With r²SCAN+rVV10, we obtain for ScOBr (space group Pmmn) a constant-volume heat capacity at 50 K of 15.9 J/(mol K), a constant-volume heat capacity at 100 K of 32.1 J/(mol K), a constant-volume heat capacity at 200 K of 53.1 J/(mol K), a constant-volume heat capacity at 298 K of 62.7 J/(mol K), a constant-volume heat capacity at 600 K of 71.4 J/(mol K) and a constant-volume heat capacity at 1000 K of 73.5 J/(mol K).
With r²SCAN, we obtain for Nb₂NiIr₅ (space group #38) an E_above_hull of 25 meV/atom, a cohesive energy (E_coh) of 7.24 eV atom⁻¹, a Fermi-level density of states of 0.51 per eV per atom, a bare Sommerfeld coefficient of 9.68 mJ/(mol K²), a theoretical density of 17.3 g/cc and a SOC-corrected formation energy of -0.594 eV atom⁻¹.
With PBEsol+DMFT, we obtain for a (100) slab of Ir₈Co (space group #139) (8.0 Å thick layer) a γ of 30.483 mJ/(mol K²).
With r²SCAN, we obtain for Ba₂SrNb₅O₁₅ (space group #127) an E_above_hull of 0.0 meV/atom, a cohesive energy (E_coh) of 6.64 eV atom⁻¹, a Fermi-level density of states of 0.11 per eV per atom, a bare Sommerfeld coefficient of 6.2 mJ/(mol K²) and a theoretical density of 5.63 g/cc.
Calculations on Sc₄RuCu₂ (space group #166) with r²SCAN yield an E_above_hull of 79 meV/atom, a cohesive energy (E_coh) of 4.61 eV atom⁻¹, a Fermi-level density of states of 0.71 per eV per atom, a bare Sommerfeld coefficient of 11.76 mJ/(mol K²) and a theoretical density of 5.18 g/cc.
Calculations on ScCoC2 (space group Amm2) with PBEsol yield a lowest optical-branch frequency at the BZ center (negative for an imaginary mode) of 224.3 cm⁻¹, an α_V/3 (300 K) of 7.320 ppm/K, a Grüneisen parameter at 300 K of 1.317, a constant-pressure heat capacity (Cp) at 300 K of 73.32 J/(mol K) and a S_298.15 of 68.36 J/(mol K).
With r²SCAN, we obtain for Mg₅PdGa₄ (space group #123) an E_above_hull of 55 meV/atom, a cohesive energy (E_coh) of 2.65 eV atom⁻¹, a Fermi-level density of states of 0.31 per eV per atom, a bare Sommerfeld coefficient of 7.3 mJ/(mol K²) and a theoretical density of 4.68 g/cc.
With r²SCAN+rVV10, we obtain for LaCrSb3 (space group Pbcm) an E_above_hull of 25 meV/atom, a cohesive energy (E_coh) of 3.93 eV atom⁻¹, a Fermi-level density of states of 0.43 per eV per atom, a bare Sommerfeld coefficient of 5.05 mJ/(mol K²), a theoretical density of 7.13 g/cc and a SOC-corrected formation energy of -0.662 eV atom⁻¹.
With r²SCAN, we obtain for LiPd₆Pt (space group #225) an E_above_hull of 0.0 meV/atom, a cohesive energy (E_coh) of 4.18 eV atom⁻¹, a Fermi-level density of states of 1.33 per eV per atom, a bare Sommerfeld coefficient of 25.12 mJ/(mol K²), a theoretical density of 11.95 g/cc and a SOC-corrected formation energy of -0.197 eV atom⁻¹.
Calculations on Y₂Pd₂Ag₃ (space group #12) with r²SCAN yield an E_above_hull of 30 meV/atom, a cohesive energy (E_coh) of 4.11 eV atom⁻¹, a Fermi-level density of states of 0.43 per eV per atom, a bare Sommerfeld coefficient of 7.07 mJ/(mol K²) and a theoretical density of 8.37 g/cc.
With PBEsol+DMFT, we obtain for Zr₂Nb₂CN (space group #156) a γ of 10.944 mJ/(mol K²).
With PBEsol+DMFT, we obtain for Ni₃B₂ (space group #12) a γ of 4.465 mJ/(mol K²).
Calculations on NiCu₃ (space group #47) with PBEsol+DMFT yield a γ of 6.464 mJ/(mol K²).
With r²SCAN, we obtain for Hf₄RhIr₃ (space group #139) an E_above_hull of 88 meV/atom, a cohesive energy (E_coh) of 7.48 eV atom⁻¹, a Fermi-level density of states of 0.62 per eV per atom, a bare Sommerfeld coefficient of 11.76 mJ/(mol K²), a theoretical density of 16.52 g/cc and a SOC-corrected formation energy of -0.955 eV atom⁻¹.
With r²SCAN, we obtain for Ra5AmO6 (space group C2/m) an E_above_hull of 41 meV/atom, a cohesive energy (E_coh) of 4.76 eV atom⁻¹, a Fermi-level density of states of 0.42 per eV per atom, a bare Sommerfeld coefficient of 12.0 mJ/(mol K²), a theoretical density of 9.24 g/cc and a SOC-corrected formation energy of -2.542 eV atom⁻¹.
With r²SCAN, we obtain for La2CoAu (space group R-3m) an E_above_hull of 191 meV/atom, a cohesive energy (E_coh) of 4.30 eV atom⁻¹, a Fermi-level density of states of 0.41 per eV per atom, a bare Sommerfeld coefficient of 3.84 mJ/(mol K²), a theoretical density of 8.42 g/cc and a SOC-corrected formation energy of -0.289 eV atom⁻¹.
Calculations on TiNi2Ga2 (space group Pmmn) with r²SCAN yield an E_above_hull of 65 meV/atom, a cohesive energy (E_coh) of 4.39 eV atom⁻¹, a Fermi-level density of states of 0.41 per eV per atom, a bare Sommerfeld coefficient of 4.85 mJ/(mol K²) and a theoretical density of 7.23 g/cc.
Calculations on Cd₄BeTe₅ (space group #82) with r²SCAN+rVV10 yield a vibrational entropy S_vib at T = 50 K of 89 J/(mol K), a vibrational entropy S_vib at T = 100 K of 196 J/(mol K), a vibrational entropy S_vib at T = 200 K of 340 J/(mol K), a vibrational entropy S_vib at T = 298 K of 432 J/(mol K), a vibrational entropy S_vib at T = 600 K of 602 J/(mol K) and a vibrational entropy S_vib at T = 1000 K of 728 J/(mol K).
Calculations on Cu2PO4 (space group P-1) with r²SCAN yield a constant-volume heat capacity at 50 K of 28.0 J/(mol K), a constant-volume heat capacity at 100 K of 59.5 J/(mol K), a constant-volume heat capacity at 200 K of 98.7 J/(mol K), a constant-volume heat capacity at 298 K of 122.5 J/(mol K), a constant-volume heat capacity at 600 K of 154.7 J/(mol K) and a constant-volume heat capacity at 1000 K of 166.6 J/(mol K).
With PBEsol+DMFT, we obtain for TiSnPt2S8 (space group P2/m) a γ of 3.95 mJ/(mol K²).
With r²SCAN, we obtain for Sc2IrGa5 (space group I4/mmm) an E_above_hull of 129 meV/atom, a cohesive energy (E_coh) of 4.24 eV atom⁻¹, a Fermi-level density of states of 0.42 per eV per atom, a bare Sommerfeld coefficient of 8.00 mJ/(mol K²), a theoretical density of 8.08 g/cc and a SOC-corrected formation energy of -0.566 eV atom⁻¹.
With r²SCAN, we obtain for Mg₃AuZn (space group #74) an E_above_hull of 101 meV/atom, a cohesive energy (E_coh) of 2.28 eV atom⁻¹, a Fermi-level density of states of 0.36 per eV per atom, a bare Sommerfeld coefficient of 4.20 mJ/(mol K²), a theoretical density of 5.54 g/cc and a SOC-corrected formation energy of -0.286 eV atom⁻¹.
With r²SCAN, we obtain for Ni₆Cu₅Ge (space group #71) an E_above_hull of 55 meV/atom, a cohesive energy (E_coh) of 4.30 eV atom⁻¹, a Fermi-level density of states of 0.57 per eV per atom, a bare Sommerfeld coefficient of 16.2 mJ/(mol K²) and a theoretical density of 9.31 g/cc.
With r²SCAN, we obtain for Y₃C₅ (space group #123) an E_above_hull of 93 meV/atom, a cohesive energy (E_coh) of 6.67 eV atom⁻¹, a Fermi-level density of states of 0.19 per eV per atom, a bare Sommerfeld coefficient of 3.52 mJ/(mol K²) and a theoretical density of 4.53 g/cc.
With PBEsol+DMFT, we obtain for RuCu₃ (space group #221) a γ of 10.180 mJ/(mol K²).
With r²SCAN, we obtain for dicalcium cuprate (Ca2CuO3) (space group #71) a vibrational entropy S_vib at T = 50 K of 4.2 J/(mol K), a vibrational entropy S_vib at T = 100 K of 24.6 J/(mol K), a vibrational entropy S_vib at T = 200 K of 78.6 J/(mol K), a vibrational entropy S_vib at T = 298 K of 123.6 J/(mol K), a vibrational entropy S_vib at T = 600 K of 217.8 J/(mol K) and a vibrational entropy S_vib at T = 1000 K of 291.6 J/(mol K).
With PBEsol+DMFT, we obtain for RuAg₃ (space group #187) a γ of 14.116 mJ/(mol K²).
With PBEsol+DMFT, we obtain for In₂V₂O₇ (space group #12) a γ of 70.55 mJ/(mol K²).
Calculations on ytterbium dibromide (YbBr2) (space group #60) with first-order quasi-harmonic phonons in HSE06 (with r²SCAN's k-mesh correction) yield a K_R (300 K, HSE06) of 22.5 GPa, a HSE06 average coefficient of linear thermal expansion between 300 and 1000 K of 16.1 ppm/K, an α_L (directional avg., 300 K, HSE06) of 15.8 ppm/K, an average Grüneisen parameter at 300 K (HSE06) of 0.94, a constant-pressure heat capacity C_p at 300 K (HSE06) of 74.7 J/(mol K) and a rate of pressure rise with temperature at constant volume (HSE06, 300 K) of 1.12 MPa/K.
With PBEsol, we obtain for ScAgS₂ (space group #113) a lowest optical-branch frequency at the BZ center (negative for an imaginary mode) of 52.95 cm⁻¹, an α_V/3 (300 K) of 14.01 ppm/K, a CTE perpendicular to c at 300 K of 26.30 ppm/K, a CTE ∥ c at 300 K of -10.59 ppm/K, a Grüneisen parameter at 300 K of 1.633 and a constant-pressure heat capacity (Cp) at 300 K of 94.20 J/(mol K).
With r²SCAN, we obtain for Sc₄Hf₃Zr (space group #12) an E_above_hull of 74 meV/atom, a cohesive energy (E_coh) of 5.04 eV atom⁻¹, a Fermi-level density of states of 1.37 per eV per atom, a bare Sommerfeld coefficient of 25.76 mJ/(mol K²), a theoretical density of 7.16 g/cc and a SOC-corrected formation energy of 0.061 eV atom⁻¹.
With r²SCAN, we obtain for LaAu₃Si (space group #107) an E_above_hull of 2 meV/atom, a cohesive energy (E_coh) of 4.45 eV atom⁻¹, a Fermi-level density of states of 0.49 per eV per atom, a bare Sommerfeld coefficient of 5.80 mJ/(mol K²), a theoretical density of 12 g/cc and a SOC-corrected formation energy of -0.704 eV atom⁻¹.